Computed values

ScV2O6 (space group Cm) was studied in r2SCAN+U, where its Curie point Tc equals 4.7 K, its mean-field transition temperature TMF equals 14 K, its θCW equals 14 K and its magnon bandwidth equals 13 meV. Within r2SCAN+rVV10, glassy La2O3-HfO2-ZrO2 (molar ratio 31.6:57.9:10.5) (remark: a learned potential made the glass) is found to have a specific mass of 7.46 g/cm3.